Computed values

compound	symmetry	functional	result
Ag2Au4Al	Cmmm	r²SCAN	electronic density of states N(E_F) with SO coupling 0.25 per eV per atom
Ni8RuPt2	P-1	r²SCAN	electronic density of states N(E_F) with SO coupling 1.01 per eV per atom; cohesive energy with SOC 4.83 eV/atom
Sr₂Au₁₇	R3̄m	r²SCAN	electronic density of states N(E_F) with SO coupling 0.22 per eV per atom
Pd₂TeO₆	P4₂/mnm	r²SCAN	electronic density of states N(E_F) with SO coupling 0.15 per eV per atom
Hf₂Ni₉Ge	P4/mmm	r²SCAN	electronic density of states N(E_F) with SO coupling 0.15 per eV per atom
Ba₂Rh₂Sn	C2/c	r²SCAN	electronic density of states N(E_F) with SO coupling 0.59 per eV per atom
Hf₂Ti₃In₂	C2/m	r²SCAN	electronic density of states N(E_F) with SO coupling 0.65 per eV per atom
MnAg4Au5	P4/mmm	r²SCAN	electronic density of states N(E_F) with SO coupling 0.29 per eV per atom
Ag₂AuAl	P4/nmm	r²SCAN	electronic density of states N(E_F) with SO coupling 0.26 per eV per atom
TaP₂Se₆	R3	r2SCAN+rVV10	electronic density of states N(E_F) with SO coupling 0.38 per eV per atom
Mg₈IrIn₂	Immm	r²SCAN	electronic density of states N(E_F) with SO coupling 0.30 per eV per atom
Mn₂Pd₈Sn	C2/m	r²SCAN	electronic density of states N(E_F) with SO coupling 0.34 per eV per atom